We ran DFT-r2SCAN on ZnCu₂Cl₄ (space group I-4) and found that its volume of the conventional unit cell is 300.3 Å³ and its number of formula units Z is 2.
We ran PBE0 on LaAgSb2 (space group P4/nmm) and found that its volume of the conventional unit cell (8 atoms) is 212.4 Å³ and its volume per atom is 26.55 Å³.
We ran DFT-PBEsol on RbLiHgTe2 (space group I-4m2) and found that its volume of the conventional unit cell (10 atoms) is 311.0 Å³ and its volume per atom is 31.10 Å³.
When MnKCsSe₄ (space group Cc) is calculated with DFT-r2SCAN, the volume of the conventional unit cell is 965.7 Å³ and the number of atoms in the cell is 28.
When Ga₄Pt₄MgCaBa₂ (space group C2/m) is calculated with MACE-MPA-0 (machine-learned potential), the volume of the conventional unit cell (Z = 2) is 548.0 Å³ and the volume per atom is 22.83 Å³.
When C₁₁H₇ClN₄O (space group P-1) is calculated with r2SCAN+rVV10, the volume of the conventional unit cell is 503.5 Å³ and the number of atoms in the cell is 48.
When SrAl2Si2 (space group P-3m1) is calculated with RPBE, the volume of the conventional unit cell is 115.9 Å³, the number of formula units Z is 1 and the volume per atom is 23.19 Å³.
When Rb3Ag2AuC6N6 (space group P-1) is calculated with PET-OMat-S (machine-learned potential), the volume of the conventional unit cell (Z = 1) is 498.1 Å³.
We ran DFT-PBEsol on Al₅Mn (space group P6₃22) and found that its volume of the conventional unit cell is 169.8 Å³ and its number of atoms in the cell is 12.
We ran r2SCAN+rVV10 on Mn2FeCl7 (space group P-1) and found that its volume of the conventional unit cell (Z = 2) is 428.0 Å³ and its volume per atom is 21.40 Å³.
When Li5Pd6Sn (space group Cmmm) is calculated with DFT-r2SCAN, the volume of the conventional unit cell is 332.2 Å³ and the number of atoms in the cell is 24.
We ran DFT-PBE on MnCdTe₂ (space group Cm) and found that its volume of the conventional unit cell is 271.3 Å³, its number of formula units Z is 2 and its volume per atom is 33.91 Å³.
We ran r2SCAN+rVV10 on antifluorite dicalcium germanide and found that its volume of the conventional unit cell is 363.1 Å³ and its number of formula units Z is 4.
When HfIrIn (space group P-62m) is calculated with PET-MAD-S 1.6 (machine-learned potential), the volume of the conventional unit cell (Z = 3) is 165.6 Å³.
When SnAgAu₂ (space group P4/mmm) is calculated with vdW-DF3-opt2, the volume of the conventional unit cell (4 atoms) is 76.97 Å³ and the volume per atom is 19.24 Å³.
We ran DFT-PBEsol on Ga₂In₄P₃Sb₃ (space group Pmm2) and found that its volume of the conventional unit cell (12 atoms) is 333.2 Å³.
When α-silicon nitride (space group P31c) is calculated with PET-OMat-S (machine-learned potential), the volume of the conventional unit cell (28 atoms) is 298.7 Å³.
When Au₂ThGe₂ (space group I4/mmm) is calculated with DFT-r2SCAN, the volume of the conventional unit cell is 204.3 Å³ and the number of formula units Z is 2.
When Ru₃CoMn₂Ca₃Sb₆ (space group F222) is calculated with DFT-PBEsol (remark: doubtful), the volume of the conventional unit cell (Z = 4) is 1245 Å³.
We ran SevenNet-l3i5 (machine-learned potential) on InNiCoHf (space group F-43m) and found that its volume of the conventional unit cell (Z = 4) is 248.4 Å³ and its volume per atom is 15.52 Å³.
When In2Cr3O12 (space group Ia-3d) is calculated with DFT-r2SCAN, the volume of the conventional unit cell is 2048 Å³ and the number of atoms in the cell is 136.
When InLaGe₂ (space group P-3m1) is calculated with DFT-HSE06, the volume of the conventional unit cell is 200.5 Å³, the number of atoms in the cell is 8 and the volume per atom is 25.06 Å³.
When Zn₂NaBaGe₂ (space group P-6m2) is calculated with MACE-MPA-0 (machine-learned potential) (remark: doubtful: it relaxed to a cell whose proportions differ from the given one's by over 8%), the volume of the conventional unit cell (6 atoms) is 139.5 Å³.
We ran DFT-r2SCAN on BaCa2V2O8 (space group R-3) and found that its volume of the conventional unit cell (hexagonal axes, 39 atoms) is 531.6 Å³.
We ran DFT-HSE06 on LuCN₂F (space group Pmmm) and found that its volume of the conventional unit cell (Z = 1) is 82.25 Å³ and its volume per atom is 16.45 Å³.
When W₂SSe₃ (space group P3m1) is calculated with GFN1-xTB (tight binding), the volume of the conventional unit cell is 109.9 Å³ and the number of formula units Z is 1.
We ran DFT-r2SCAN on Pb₂Ba (space group Pnma) and found that its volume of the conventional unit cell is 931.0 Å³ and its number of atoms in the cell is 24.
When BiTeF (space group P63mc) is calculated with rSCAN, the volume of the conventional unit cell is 166.8 Å³ and the number of formula units Z is 2.
We ran DFT-r2SCAN on kappa-AlFe₃C (space group Pm-3m) (remark: doubtful) and found that its volume of the conventional unit cell is 54.56 Å³, its number of atoms in the cell is 5 and its volume per atom is 10.91 Å³.
When WP (space group P-6m2) is calculated with PET-OMat-S (machine-learned potential), the volume of the conventional unit cell (2 atoms) is 29.20 Å³ and the volume per atom is 14.60 Å³.
We ran r2SCAN+D4 on vacancy-ordered double perovskite rubidium hexabromostannate and found that its volume of the conventional unit cell is 1216 Å³ and its number of atoms in the cell is 36.
When In₂BAlN₄ (space group I-4) is calculated with PW91, the volume of the conventional unit cell (16 atoms) is 185.0 Å³.